Zn3Be8GaTe12 (P1) / r2SCANh / theoretical VBM–CBM gap: 1.20 eV
intermetallic Sr₂Cu₂Zn₁₅ (R-3m) / r2SCAN / σ_abs/V for a small spherical nanoparticle in water at λ = 400–700 nm: 13 μm²/μm³ / σ_abs/V for a small spherical nanoparticle in water at λ = 700–1350 nm: 3.2 μm²/μm³
potassium silver tantalum sulfide K₂AgTaS₄ (Fddd), (001)-oriented surface, terminated by K over 2 S / r2SCAN+rVV10 / surface energy σ: 0.21 J m-2
intermetallic V₂MoRh (P4/mmm) / r2SCAN / σ_abs/V for a small spherical nanoparticle in water at λ = 400–700 nm: 9.3 μm²/μm³ / σ_abs/V for a small spherical nanoparticle in water at λ = 700–1350 nm: 2.5 μm²/μm³
palladium zinc antimonide Pd₉Zn₂Sb (P4/mmm) / r2SCAN / free-carrier plasma frequency: 3.87 eV / root-mean-square Fermi velocity: 3.13 ×10⁵ m/s / resistivity–mean free path product (ρλ): 12.5 ×10⁻¹⁶ Ω m² / smallest intraband plasma frequency: 3.78 eV / ω_p,max: 3.91 eV / best-axis ρλ: 12.0 ×10⁻¹⁶ Ω m²
intermetallic HfRh₂Pt (P4/mmm) / r2SCAN / CIELAB lightness: 72 / CIELAB a*: 7 / b* coordinate in CIELAB colour space: -13 / C*_ab: 15
Ba2In2O5 (Ima2), Ba 3d5/2 core level / HSE06 / binding energy relative to the valence band maximum: 773.67 eV
Sm3Sb5O12 (I-43m) / HSE06 (remark: 4f levels left out) / theoretical VBM–CBM gap: 4.26 eV